Calculations on La2RhGe in #11 with DFT (r2SCAN) yield a field gradient Vzz (Rh) of -16.4 ×10²¹ V/m², a field gradient's asymmetry (Rh) of 0.93, a field gradient Vzz (Ge) of 3.35 ×10²¹ V/m², a field gradient's asymmetry (Ge) of 0.43, a quadrupole coupling size (Ge) of 15.9 MHz and a highest NQR line (Ge) of 2.61 MHz.
With r²SCAN+U, we obtain for TlPb2NpCl8 in #10 a field gradient Vzz (Tl) of 5.14 ×10²¹ V/m², a field gradient's asymmetry (Tl) of 0.14, a field gradient Vzz (Pb) of -9.70 ×10²¹ V/m² and a field gradient's asymmetry (Pb) of 0.85.
With DFT (r2SCAN), we obtain for pyrochlore Y2Hf2O7 in #227 a field gradient Vzz (Y) of -10.1 ×10²¹ V/m², a field gradient's asymmetry (Y) of 0.00, a field gradient Vzz (Hf) of 38.8 ×10²¹ V/m², a field gradient's asymmetry (Hf) of 0.00, a quadrupole coupling size (Hf) of 3164 MHz and a highest NQR line (Hf) of 678 MHz.
Calculations on CaYCuTeSe2 in #63 with r²SCAN+rVV10 yield a field gradient Vzz (Ca) of -1.51 ×10²¹ V/m², a field gradient's asymmetry (Ca) of 0.06, a quadrupole coupling size (Ca) of 1.49 MHz, a highest NQR line (Ca) of 0.320 MHz, a field gradient Vzz (Y) of 2.40 ×10²¹ V/m² and a field gradient's asymmetry (Y) of 0.28.
With DFT (r2SCAN), we obtain for Ca3AgGe3 in #63 a field gradient Vzz (Ag) of 14.2 ×10²¹ V/m² and a field gradient's asymmetry (Ag) of 0.03.
Calculations on La2Al3Ge in Pmm2 with DFT (r2SCAN) yield a field gradient Vzz (Ge) of -3.48 ×10²¹ V/m², a field gradient's asymmetry (Ge) of 0.52, a quadrupole coupling size (Ge) of 16.5 MHz and a highest NQR line (Ge) of 2.69 MHz.
With DFT (r2SCAN), we obtain for La2Pt2O5 in #84 a field gradient Vzz (La) of 7.14 ×10²¹ V/m², a field gradient's asymmetry (La) of 0.95, a quadrupole coupling size (La) of 35.6 MHz and a highest NQR line (La) of 6.88 MHz.
With DFT (r2SCAN), we obtain for FePd4CuGa2 in P4/mmm a field gradient Vzz (Cu) of 1.53 ×10²¹ V/m², a field gradient's asymmetry (Cu) of 0.00, a quadrupole coupling size (Cu) of 8.15 MHz and a highest NQR line (Cu) of 4.07 MHz.
With DFT (r2SCAN), we obtain for NiCu2Al3 in #123 a field gradient Vzz (Ni) of 0.50 ×10²¹ V/m², a field gradient's asymmetry (Ni) of 0.00, a quadrupole coupling size (Ni) of 1.97 MHz, a highest NQR line (Ni) of 0.987 MHz, a field gradient Vzz (Cu) of -0.57 ×10²¹ V/m² and a field gradient's asymmetry (Cu) of 0.00.
With DFT (r2SCAN), we obtain for Cr3RuRh4 in I4/mmm a field gradient Vzz (Ru) of -1.41 ×10²¹ V/m², a field gradient's asymmetry (Ru) of 0.00, a quadrupole coupling size (Ru) of 15.7 MHz, a highest NQR line (Ru) of 4.71 MHz, a field gradient Vzz (Rh) of -1.74 ×10²¹ V/m² and a field gradient's asymmetry (Rh) of 0.56.
Calculations on Ac4NiAl3O12 in I4/mmm with r²SCAN+U yield a field gradient Vzz (Ni) of -8.74 ×10²¹ V/m², a field gradient's asymmetry (Ni) of 0.00, a quadrupole coupling size (Ni) of 34.2 MHz, a highest NQR line (Ni) of 17.1 MHz, a field gradient Vzz (Ac) of -2.54 ×10²¹ V/m² and a field gradient's asymmetry (Ac) of 0.40.
Calculations on Cs2AgGeCl5 in #36 with r²SCAN+rVV10 yield a field gradient Vzz (Ag) of 11.7 ×10²¹ V/m², a field gradient's asymmetry (Ag) of 0.32, a field gradient Vzz (Ge) of -8.97 ×10²¹ V/m², a field gradient's asymmetry (Ge) of 0.23, a quadrupole coupling size (Ge) of 42.5 MHz and a highest NQR line (Ge) of 7.05 MHz.
With DFT (r2SCAN), we obtain for Sc6SnS4 in #63 a field gradient Vzz (Sn) of -5.94 ×10²¹ V/m² and a field gradient's asymmetry (Sn) of 0.84.
Calculations on Ba4SrO5 in I4/m with DFT (r2SCAN) yield a field gradient Vzz (Ba) of 5.01 ×10²¹ V/m², a field gradient's asymmetry (Ba) of 0.34, a quadrupole coupling size (Ba) of 28.6 MHz, a highest NQR line (Ba) of 14.6 MHz, a field gradient Vzz (Sr) of 4.51 ×10²¹ V/m² and a field gradient's asymmetry (Sr) of 0.00.
With DFT (r2SCAN), we obtain for MgTiPt2 in #123 a field gradient Vzz (Mg) of -0.06 ×10²¹ V/m², a field gradient's asymmetry (Mg) of 0.00, a quadrupole coupling size (Mg) of 0.273 MHz, a highest NQR line (Mg) of 0.082 MHz, a field gradient Vzz (Ti) of 0.10 ×10²¹ V/m² and a field gradient's asymmetry (Ti) of 0.00.
Calculations on Sr3Zn3In in #12 with DFT (r2SCAN) yield a field gradient Vzz (In) of 7.62 ×10²¹ V/m², a field gradient's asymmetry (In) of 0.09, a quadrupole coupling size (In) of 142 MHz and a highest NQR line (In) of 23.7 MHz.
With DFT (r2SCAN), we obtain for Mg2PdGa in P21/m a field gradient Vzz (Pd) of 5.45 ×10²¹ V/m², a field gradient's asymmetry (Pd) of 0.55, a quadrupole coupling size (Pd) of 87.0 MHz, a highest NQR line (Pd) of 24.8 MHz, a field gradient Vzz (Ga) of 6.40 ×10²¹ V/m² and a field gradient's asymmetry (Ga) of 0.90.
With DFT (r2SCAN), we obtain for Ti2NbIr in #131 a field gradient Vzz (Ti) of 4.50 ×10²¹ V/m², a field gradient's asymmetry (Ti) of 0.01, a quadrupole coupling size (Ti) of 26.9 MHz, a highest NQR line (Ti) of 5.76 MHz, a field gradient Vzz (Nb) of 15.1 ×10²¹ V/m² and a field gradient's asymmetry (Nb) of 0.00.
With DFT (r2SCAN), we obtain for LaMgPd2Zn2 in #164 a field gradient Vzz (Zn) of 5.65 ×10²¹ V/m², a field gradient's asymmetry (Zn) of 0.00, a quadrupole coupling size (Zn) of 16.7 MHz and a highest NQR line (Zn) of 5.00 MHz.
With r²SCAN+rVV10, we obtain for LiSb2F7 in #62 a field gradient Vzz (Li) of 0.075 ×10²¹ V/m², a field gradient's asymmetry (Li) of 0.94, a quadrupole coupling size (Li) of 0.072 MHz, a highest NQR line (Li) of 0.041 MHz, a field gradient Vzz (Sb) of -36.0 ×10²¹ V/m² and a field gradient's asymmetry (Sb) of 0.01.
Calculations on La3Pt3Zn in Cmcm with DFT (r2SCAN) yield a field gradient Vzz (Zn) of 10.2 ×10²¹ V/m², a field gradient's asymmetry (Zn) of 0.24, a quadrupole coupling size (Zn) of 30.0 MHz and a highest NQR line (Zn) of 8.91 MHz.
Calculations on ThRhH6 in #166 with DFT (r2SCAN) yield a field gradient Vzz (H) of 0.75 ×10²¹ V/m², a field gradient's asymmetry (H) of 0.62, a quadrupole coupling size (H) of 0.052 MHz and a highest NQR line (H) of 0.047 MHz.
With DFT (r2SCAN), we obtain for Mg2Hf3Pt3 in #193 a field gradient Vzz (Mg) of 0.01 ×10²¹ V/m² and a field gradient's asymmetry (Hf) of 0.90.
Calculations on NbMnAs2 in #62 with DFT (r2SCAN) yield a field gradient Vzz (Nb) of -3.90 ×10²¹ V/m², a field gradient's asymmetry (Nb) of 0.23, a quadrupole coupling size (Nb) of 30.1 MHz, a highest NQR line (Nb) of 5.00 MHz, a field gradient Vzz (Mn) of -1.35 ×10²¹ V/m² and a field gradient's asymmetry (Mn) of 0.21.
With DFT (r2SCAN), we obtain for Ba3InRhO6 in #167 a field gradient Vzz (Ba) of 11.7 ×10²¹ V/m², a field gradient's asymmetry (Ba) of 0.26, a quadrupole coupling size (Ba) of 67.0 MHz, a highest NQR line (Ba) of 33.9 MHz, a field gradient Vzz (In) of -9.36 ×10²¹ V/m² and a field gradient's asymmetry (In) of 0.00.
With r²SCAN+rVV10, we obtain for C15HClF10N2O2 in Cmc21 a field gradient Vzz (H) of 2.58 ×10²¹ V/m², a field gradient's asymmetry (H) of 0.02, a quadrupole coupling size (H) of 0.178 MHz, a highest NQR line (H) of 0.134 MHz, a field gradient Vzz (O) of -14.8 ×10²¹ V/m² and a field gradient's asymmetry (O) of 0.02.
With r²SCAN+rVV10, we obtain for Sb3AsTe3 in #166 a field gradient Vzz (As) of -5.90 ×10²¹ V/m², a field gradient's asymmetry (As) of 0.00, a quadrupole coupling size (As) of 44.4 MHz and a highest NQR line (As) of 22.2 MHz.
With r²SCAN+U, we obtain for Na9U3Si4O20F2 in P2/m a field gradient Vzz (Si) of 2.58 ×10²¹ V/m², a field gradient's asymmetry (Si) of 0.52, a field gradient Vzz (F) of 1.95 ×10²¹ V/m² and a field gradient's asymmetry (F) of 0.14.
Calculations on Ra2HOAt in #12 with r²SCAN+rVV10 yield a field gradient Vzz (O) of 1.24 ×10²¹ V/m², a field gradient's asymmetry (O) of 0.75, a quadrupole coupling size (O) of 0.766 MHz, a highest NQR line (O) of 0.211 MHz, a field gradient Vzz (H) of -0.073 ×10²¹ V/m² and a field gradient's asymmetry (H) of 0.54.
Calculations on orthorhombic perovskite DyCoO3 with r²SCAN+U yield a field gradient Vzz (Co) of -1.49 ×10²¹ V/m², a field gradient's asymmetry (Co) of 0.96, a quadrupole coupling size (Co) of 15.1 MHz and a highest NQR line (Co) of 2.92 MHz.
With DFT (r2SCAN), we obtain for Ta6CrRu3 in #11 a field gradient Vzz (Cr) of 3.29 ×10²¹ V/m², a field gradient's asymmetry (Cr) of 0.37, a quadrupole coupling size (Cr) of 11.9 MHz and a highest NQR line (Cr) of 6.10 MHz.
With DFT (r2SCAN), we obtain for La8Ge5P in #82 a field gradient Vzz (P) of 2.77 ×10²¹ V/m² and a field gradient's asymmetry (P) of 0.00.